PBEsol gives Co2In2Cu (space group R3m, rhombohedral) a cell volume V (hexagonal axes) of 224.6 Å³ and a number of formula units Z of 3. PET-OMat-S (machine-learned potential) predicts that CdZnO2 (space group P3m1) has a cell volume V of 175.6 Å³ and a number of formula units Z of 3. r2SCAN gives Ni9Al2Ge (space group P-3m1, trigonal) (remark: doubtful) a cell volume V of 131.9 Å³ and a number of formula units Z of 1. HSEsol gives chalcopyrite zinc silicon arsenide a cell volume V of 337.4 Å³ and a number of atoms in the cell of 16. r2SCAN gives Cu2Sc3GaO8 (space group R-3m) a cell volume V (hexagonal axes) of 482.5 Å³ and a number of atoms in the cell of 42. PBEsol gives ScAlIn (space group F-43m, cubic) a cell volume V of 267.7 Å³ and a number of atoms in the cell of 12. r2SCAN predicts that K8Na4P2BiSb (space group Imm2, orthorhombic) has a cell volume V of 1099 Å³, a number of atoms in the cell of 32 and a volume per atom of 34.35 Å³. vdW-DF3-opt2 gives CaGaCl3 (space group R-3, rhombohedral) a cell volume V (hexagonal axes) of 863.1 Å³ and a number of formula units Z of 6. vdW-DF-C09 gives AgCuAl (space group P21/m, monoclinic) a cell volume V (Z = 2) of 86.62 Å³ and a volume per atom of 14.44 Å³. PBEsol gives Ti8C5 (space group R-3m, rhombohedral) a cell volume V (hexagonal axes) of 470.7 Å³ and a number of atoms in the cell of 39. r2SCAN+rVV10 predicts that Cs2Ag2CdCl6 (space group R-3m, rhombohedral) has a cell volume V (hexagonal axes, 33 atoms) of 994.3 Å³ and a volume per atom of 30.13 Å³. r2SCAN+U gives CuHgCoF6 (space group C2/c, monoclinic) a cell volume V of 484.2 Å³ and a number of atoms in the cell of 36. PBE predicts that AgTaO3 (space group R-3c) has a cell volume V (hexagonal axes) of 371.6 Å³, a number of atoms in the cell of 30 and a volume per atom of 12.39 Å³. SevenNet-l3i5 (machine-learned potential) gives HfIrNiSi2 (space group Cccm, orthorhombic) a cell volume V (20 atoms) of 294.1 Å³ and a volume per atom of 14.71 Å³. r2SCAN predicts that KPt3Si (space group Cmcm, orthorhombic) has a cell volume V of 501.0 Å³ and a number of formula units Z of 4. r2SCAN predicts that MoBO3 (space group P-62c) has a cell volume V (Z = 4) of 204.8 Å³ and a volume per atom of 10.24 Å³.